Ag₂InLa₂ in Cmmm by r2SCAN => shear modulus 21.6 GPa, Young modulus 57.1 GPa, Poisson's ratio σ 0.32, density ρ 7.56 g cm⁻³, bulk modulus 49.9 GPa, universal elastic anisotropy index 1.2
Ta2Se in P4/nmm, -2.4% uniaxial strain along [110] by r2SCAN+D3(BJ) => frequency of the lowest Γ-point optical mode (negative values denote imaginary frequencies) 42.35 1/cm